{"formula": "Li₇O₆Ta", "sg": "#146", "case": "Ta-on-Li antisite defect (Ta_Li), crystallographic site 3a located at 0, 0, 0", "xc": "r²SCAN with HSE06 band edges", "number of unpaired spins in charge state +4": 0.00, "number of unpaired spins in charge state +3": 1, "number of unpaired spins in charge state +2": 0.00, "number of unpaired spins in charge state +1": 1, "number of unpaired spins in charge state 0": 0.00, "number of unpaired spins in charge state -1": 1}